Calculated properties

## CePd2Zn3 (space group P6/mmm), cell parameters taken from CeFe2Zn3
PBEsol results
magnetization M: 0.00 Bohr magnetons per atom

## BeGeAs2 (space group I-42d), C on As's site, in the growth that favours it most
r²SCAN with HSE06 band edges results
formation energy in the 0 charge state with the Fermi level at the valence band maximum: 2.51 eV
formation energy in the -1 charge state with the Fermi level at the valence band maximum: 2.55 eV

## C17H11Cl2N3O (space group P-1)
r²SCAN+rVV10 shifted to the HSE06 gap results
refractive index at 589 nm for light polarized at 45° to a: 1.68
principal refractive index at 589 nm (20° from b): 1.88
index of refraction at 589 nm for light polarized 44° from the c-axis: 2.37

## amorphous Sb22As19Se59
r²SCAN+rVV10 results
remark: a learned potential made the glass
average Z*(As): 1.82 e
average Z*(Sb): 3.07 e
average Z*(Se): -1.72 e